First-principles data

Crystal & Symmetry & Theory & Result \\
\hline
Ni9Sn2Te & P4/mmm & DFT (r2SCAN) & ε″ (interband, 3 eV) 9.1; ε″ (interband, 5 eV) 8.7 \\
La3Zn3Ge2 & Cmcm & DFT (r2SCAN) & ε″ (interband, 3 eV) 12; ε″ (interband, 5 eV) 8.5 \\
La3Mg3PtIn2 & P-62m & DFT (r2SCAN) & ε″ (interband, 3 eV) 7.6; ε″ (interband, 5 eV) 7.0 \\
Sr2MgIn7 & P-4m2 & DFT (r2SCAN) & ε″ (interband, 3 eV) 17; ε″ (interband, 5 eV) 3.4 \\
V2Mo3 & R-3m & DFT (r2SCAN) & ε″ (interband, 3 eV) 22; ε″ (interband, 5 eV) 16 \\
Mn3ZnC & Pm-3m & DFT (r2SCAN) & ε″ (interband, 0.5 eV) 12; ε″ (interband, 0.75 eV) 19; ε″ (interband, 1 eV) 20; ε″ (interband, 1.25 eV) 18; ε″ (interband, 1.5 eV) 17; ε″ (interband, 2 eV) 16 \\
Hf2TaSe6 & C2/m & r2SCAN+rVV10 & ε″ (interband, 3 eV) 3.7; ε″ (interband, 5 eV) 7.4 \\
ordered Hf0.5Zr0.5Zn & P4/mmm & DFT (r2SCAN) & ε″ (interband, 0.5 eV) 49; ε″ (interband, 0.75 eV) 39; ε″ (interband, 1 eV) 29; ε″ (interband, 1.25 eV) 25; ε″ (interband, 1.5 eV) 27; ε″ (interband, 2 eV) 28 \\
Ca3MgZn3 & C2/m & DFT (r2SCAN) & ε″ (interband, 3 eV) 3.2; ε″ (interband, 5 eV) 3.8 \\
Fe5Al2 & R-3m & DFT (r2SCAN) & ε″ (interband, 0.5 eV) 31; ε″ (interband, 0.75 eV) 25; ε″ (interband, 1 eV) 21; ε″ (interband, 1.25 eV) 20; ε″ (interband, 1.5 eV) 16; ε″ (interband, 2 eV) 16 \\
Zn4In & Cmcm & DFT (r2SCAN) & ε″ (interband, 0.5 eV) 164; ε″ (interband, 0.75 eV) 63; ε″ (interband, 1 eV) 51; ε″ (interband, 1.25 eV) 52; ε″ (interband, 1.5 eV) 38; ε″ (interband, 2 eV) 25 \\
La2Zn5Al & Cmcm & DFT (r2SCAN) & ε″ (interband, 0.5 eV) 79; ε″ (interband, 0.75 eV) 54; ε″ (interband, 1 eV) 38; ε″ (interband, 1.25 eV) 32; ε″ (interband, 1.5 eV) 28; ε″ (interband, 2 eV) 20 \\
CrRh5Ir2 & I4/mmm & DFT (r2SCAN) & ε″ (interband, 3 eV) 20; ε″ (interband, 5 eV) 5.0 \\
La2Zn3GaAl4 & P-4m2 & DFT (r2SCAN) & ε″ (interband, 0.5 eV) 62; ε″ (interband, 0.75 eV) 45; ε″ (interband, 1 eV) 39; ε″ (interband, 1.25 eV) 32; ε″ (interband, 1.5 eV) 27; ε″ (interband, 2 eV) 28 \\
BaAc2Mn2O7 & I4/mmm & r2SCAN+U & ε″ (interband, 3 eV) 1.0; ε″ (interband, 5 eV) 1.3 \\
ScAu6Zn8 & R-3 & DFT (r2SCAN) & ε″ (interband, 0.5 eV) 88; ε″ (interband, 0.75 eV) 51; ε″ (interband, 1 eV) 35; ε″ (interband, 1.25 eV) 28; ε″ (interband, 1.5 eV) 23; ε″ (interband, 2 eV) 23 \\
La4Co2Ag & Cmcm & DFT (r2SCAN) & ε″ (interband, 3 eV) 13; ε″ (interband, 5 eV) 5.4 \\
SrMgSi2 & Pnma & DFT (r2SCAN) & ε″ (interband, 3 eV) 18; ε″ (interband, 5 eV) 7.6 \\
Sc3AuGa5 & P-62m & DFT (r2SCAN) & ε″ (interband, 3 eV) 20; ε″ (interband, 5 eV) 9.5 \\
Y4SnGeC & Cmcm & DFT (r2SCAN) & ε″ (interband, 3 eV) 9.3; ε″ (interband, 5 eV) 7.4 \\
MgIn4Sn & P-6m2 & DFT (r2SCAN) & ε″ (interband, 3 eV) 3.8; ε″ (interband, 5 eV) 0.95 \\
Sc4P3S & Pm-3m & DFT (r2SCAN) & ε″ (interband, 3 eV) 9.4; ε″ (interband, 5 eV) 8.9 \\
CaAs2P & P-1 & DFT (r2SCAN) & ε″ (interband, 0.5 eV) 0.95; ε″ (interband, 0.75 eV) 0.71; ε″ (interband, 1 eV) 0.73; ε″ (interband, 1.25 eV) 1.3; ε″ (interband, 1.5 eV) 6.4; ε″ (interband, 2 eV) 7.5 \\
La6IrPt2Br3 & C2/m & r2SCAN+rVV10 & ε″ (interband, 3 eV) 5.9; ε″ (interband, 5 eV) 8.1 \\
V2WIr3 & P4/mmm & DFT (r2SCAN) & ε″ (interband, 3 eV) 28; ε″ (interband, 5 eV) 12 \\
AgAl5 & P4/mmm & DFT (r2SCAN) & ε″ (interband, 3 eV) 8.6; ε″ (interband, 5 eV) 1.7 \\
V5Ga2C3 & R-3m & DFT (r2SCAN) & ε″ (interband, 3 eV) 20; ε″ (interband, 5 eV) 14 \\
SrPdSi & P213 & DFT (r2SCAN) & ε″ (interband, 3 eV) 11; ε″ (interband, 5 eV) 4.4 \\
SrMnFeP2 & I-4m2 & DFT (r2SCAN) & ε″ (interband, 3 eV) 9.1; ε″ (interband, 5 eV) 7.8 \\
TaAl5 & P6322 & DFT (r2SCAN) & ε″ (interband, 3 eV) 27; ε″ (interband, 5 eV) 13 \\
Ca5Zn4Al & P4/mmm & DFT (r2SCAN) & ε″ (interband, 0.5 eV) 42; ε″ (interband, 0.75 eV) 17; ε″ (interband, 1 eV) 8.2; ε″ (interband, 1.25 eV) 5.7; ε″ (interband, 1.5 eV) 5.1; ε″ (interband, 2 eV) 11 \\
BaZnGa & C2/m & DFT (r2SCAN) & ε″ (interband, 0.5 eV) 31; ε″ (interband, 0.75 eV) 30; ε″ (interband, 1 eV) 27; ε″ (interband, 1.25 eV) 21; ε″ (interband, 1.5 eV) 15; ε″ (interband, 2 eV) 14 \\